First-principles data

| compound | space group | functional | remark | ΔH_f [eV/atom] | lab value |
|---|---|---|---|---|---|
| Y3MgNi2Rh3 | I4mm | DFT (r2SCAN) | - | -0.48 | - |
| Cd4Al6O13 (cadmium aluminum oxide) | R-3, #148 | DFT (r2SCAN) | - | -2.52 | - |
| Mg-Al-Ga compound Mg6AlGa | P4/mmm, #123 | LAK | - | -0.02 | - |
| Fe-In compound Fe3In | Pm-3n, #223 | PET-OMat-S (machine-learned potential) | - | 0.21 | - |
| C18H14F2N2Si | P-1 | r²SCAN+rVV10 | - | -0.18 | - |
| Sr-Ca-Au compound SrCa3Au4 | P4/mmm, #123 | DFT (r2SCAN) | - | -0.79 | - |
| ZnIn7Ga24N32 (zinc indium gallium nitride) | P-43m, #215 | r²SCANh | - | -0.45 | - |
| MgAgAs-type LuNiSb | - | DFT (PBEsol) | - | -0.90 | - |
| Ni2PdSn4 | R-3m | DFT (r2SCAN) | - | -0.26 | - |
| Ca4Cu4As2BiSb | Imm2, #44 | PET-OMat-S (machine-learned potential) | - | -0.64 | - |
| C6H12P2O8 | P-1, #2 | r²SCAN+D3(BJ) | - | -0.65 | - |
| Nb-Al compound NbAl5 | Cm, #8 | r²SCAN+D3(BJ)+SOC | - | -0.17 | - |
| K3TaNb2O9 | Cmm2 | DFT (r2SCAN) | - | -2.83 | - |
| Mg3Ge2 (magnesium germanide) | P43212, #96 | DFT (r2SCAN) | - | -0.13 | - |
| C3H12Ag2Br2N6S3 | P2/c, #13 | r²SCAN+rVV10 | - | -0.30 | - |
| TaOsP (tantalum osmium phosphide) | Pnma, #62 | MS-PBEl | doubtful: it includes the strain energy of another functional's geometry | -0.53 | - |
| LaScOS2 | P4/nmm, #129 | DFT (PBEsol) | - | -2.52 | - |
| Fe4Rh2Pd5 | C2/m | DFT (r2SCAN) | - | -0.11 | - |
| KHg2NpBr8 | P-1 | r²SCAN+rVV10 | - | -1.19 | - |
| Rb3Ac2PaTe6 (rubidium actinium protactinium telluride) | C2/m, #12 | r²SCAN+rVV10 | - | -1.53 | - |
| NaAg3ZrSe2S2 | Cmm2, #35 | DFT (r2SCAN) | - | -0.87 | - |
| C49 ZrSi2 | - | vdW-DF2 | - | -0.34 | formation enthalpy = -159 kJ/mol (C49, 298 K) |
| sphalerite ZnTe | - | r²SCANh | - | -0.62 | formation enthalpy = -119.2 kJ/mol (zincblende, 298 K) |
| Hf3Mn4P4 | Immm | DFT (r2SCAN) | - | -0.91 | - |